crystal & symmetry & case & method & remark & result & experiment \\
\hline
Al8Pt3Ni & No. 221 & - & OFR2 & - & atomic volume 16 Å³ per atom & - \\
SnNiCdO4 & No. 74 & - & r²SCAN+U & - & energy above the convex hull 0.0 meV/atom; density ρ 6.67 g/cm3; E_form (SOC) -1.589 eV per atom & - \\
Ti2ThO6 & No. 162 & - & r2SCAN & - & formation enthalpy -3.6 eV per atom & Ti2ThO6 (brannerite, C2/m): formation enthalpy -3095 kJ/mol, or -3.5642 eV/atom (drop solution calorimetry) \\
Nb2Ru3Sn2 & R3m & - & r²SCAN + spin-orbit coupling & The undoped crystal's own electrons and holes change the coefficient by 10 μV/K or more up to 10¹⁸ per cm³ at 300 K, up to 10¹⁹ at 600 K and up to 10²⁰ at 900 K, and the second set's often at heavier doping and lower temperature too. Those values, of which some even have their sign reversed, hang on the gap, and on giving electrons and holes the same relaxation time. HSE06 gives these bands a gap of 0.69 eV & Seebeck coefficient at zero doping and T = 300 K -236 uV/K; Seebeck coefficient at zero doping and T = 600 K -119 uV/K; Seebeck coefficient at zero doping and T = 900 K -70 uV/K & - \\
AmK3Sb2O6 & No. 164 & - & r2SCAN & - & atomic volume 20 Å³ per atom & - \\
Mg2CuO3 & No. 12 & at 600 K & r2SCAN & - & median group velocity vg of the heat carriers in the most thermally resistive direction 2.8 km s⁻¹; median relaxation time τ of the heat carriers in the most thermally resistive direction 4.5 ps & - \\
TlNa2AsS4 & No. 31 & - & r²SCAN+rVV10 & - & average Bader charge of Na 0.86 e; average Bader charge of Tl 0.61 e; average Bader charge of As 1.20 e; average Bader charge of S -0.89 e & - \\
GeO2/Ge(111) heterojunction with Al replacing an interfacial Ge atom & - & 1.79×10¹⁴ per cm² & HSE06 & a nearly equal site gives another shift; energies inside the insulator are largely the cost of charging the slab; an idealized interface; this method failed its lab check & E(Ge site, interior of Ge) − E(main interface site) 2.85 eV; ΔE_site (Ge-substitutional, at interface, main interface site = 0) 0.00 eV & - \\
eta-TiNi3 & P63/mmc & - & BLYP & - & elastic stiffness constant C33 303 GPa; elastic stiffness constant C44 70.4 GPa; elastic stiffness constant C66 86.2 GPa & - \\
rutile MgF2 & No. 136 & at 300 K & r2SCAN & - & cutoff frequency for 50% of the phonon heat transport 154 1/cm; cutoff frequency for 90% of the phonon heat transport 320 1/cm & - \\
P63/mmc Sc2O2S(0001) on Pnma MoO3(100) & - & - & r²SCAN+rVV10 & - & work of separation per unit area 0.28 J/m^2; minimum interfacial distance 2.48 angstrom; interfacial dipole shift -0.95 eV & - \\
Pb2MgUO6 & P21/c & - & r2SCAN & - & average QTAIM atomic volume of Pb 20.4 Å3; average QTAIM atomic volume of Mg 4.8 Å3; average QTAIM atomic volume of U 13.7 Å3; average QTAIM atomic volume of O 13.7 Å3 & - \\
S2I2O11 & Pna21 & - & r²SCAN+rVV10 shifted to the HSE06 gap & - & index of refraction for a-polarized light (589 nm) 2.00; index of refraction along b at a wavelength of 589 nm 1.90; c-axis refractive index at 589 nm 1.93 & - \\
CdAgY & No. 12 & - & SCAN+rVV10 & - & N(E) within ~0.2 eV of EF 0.515 states/eV per atom & - \\
RuCo2Ni2Si10 & R3m & - & r2SCAN & - & a-axis lattice constant 3.775 angstrom; c lattice constant 47.80 angstrom; density ρ 5.211 g/cm3; average distance from each atom to its closest neighbor 2.296 angstrom; distance from ruthenium to the closest atom in its first coordination shell 2.378 angstrom; longest Ru–X distance (X = first-shell neighbor) 2.568 angstrom & - \\
GaPt2Ba2 & No. 15 & - & r2SCAN & metallic, and in good metals electrons carry most of the heat & ratio of bulk to shear moduli (K/G) 2.59; longitudinal sound velocity 3.14 km s⁻¹; vt 1.58 km s⁻¹; Debye velocity 1.78 km s⁻¹; Debye temperature θD 179 K; minimum lattice contribution to the thermal conductivity 0.40 W/mK & - \\